Computed values

1. Na2Fe2OSe2 (I4/mmm, #139): DFT-r2SCAN average vibrational frequency of the sodium atoms 167 cm^-1, average vibrational frequency of the iron atoms 152 cm^-1, average vibrational frequency of the oxygen atoms 353 cm^-1, average vibrational frequency of the selenium atoms 128 cm^-1
2. BaAlGeF (P4/nmm, #129): DFT-r2SCAN D(E_F) 0.12 per eV per atom
3. SnSi4Ge2C (Cm, #8), -1.5% biaxial strain in the (001) plane: DFT-HSE06 calculated bandgap 0.00 eV
4. Zr8Ga2C3N3 (P-3m1, #164): DFT-r2SCAN reflectance at a wavelength of 450 nm 46 %, reflectance at a wavelength of 550 nm 55 %, reflectance at a wavelength of 633 nm 58 %, reflectance at a wavelength of 650 nm 58 %
5. Bi2MgRhO6 (P21/c, #14): DFT-HSE06 high-frequency dielectric constant 9.56, index of refraction (n) 3.09, optical birefringence 0.454, below-gap reflectance 0.261, α_e 21.6 Å³ per formula unit
6. 6H hexagonal perovskite Ba3Cr2MoO9, at 300 K: r²SCAN+U frequency ω at which the normalized cumulative κ_L reaches 50% 60 cm^-1, frequency ω at which the normalized cumulative κ_L reaches 90% 225 cm^-1
7. Ti2InS (R3m, #160): DFT-r2SCAN formation enthalpy -0.88 eV/atom
8. C6H4Cl2N2Ni (Pnma, #62): r²SCAN+rVV10 average QTAIM charge of Ni 1.14 e, average QTAIM charge of C 0.36 e, average QTAIM charge of N -1.28 e, average QTAIM charge of H 0.13 e, average QTAIM charge of Cl -0.61 e
9. Sc2CrRh9 (P4/mmm): DFT-r2SCAN resistivity × MFP, worst axis 17.0 ×10⁻¹⁶ Ω m²
10. R-3m Ti5Al2C3(0001) on Fm-3m SrS(100): r²SCAN+rVV10 (remark: this method failed a lab check: work of separation) ideal work of separation (W_sep) 1.15 J/m²
11. CuAl3Se5 (P1, #1): DFT-r2SCAN (remark: signs depend on the cell's orientation) d11 -1.0 pC/N, d12 0.5 pC/N, d13 0.5 pC/N, d14 -2.1 pC/N, d15 -0.2 pC/N, d16 0.4 pC/N
12. ErPdAsP (P4/nmm, #129): DFT-HSE06 density of states N(E) averaged over approximately E_F ± 0.4 eV 0.537 states/eV per atom, electron spin polarization in an energy window around E_F -7.53 %, highest spin magnetic moment among all atomic sites 3.025 μB